Computed values

* D019 AlLa3: DFT (r2SCAN) spectral reflectance R(λ) at 450 nm 62 %, spectral reflectance R(λ) at 550 nm 65 %, spectral reflectance R(λ) at 633 nm 66 %, spectral reflectance R(λ) at 650 nm 66 %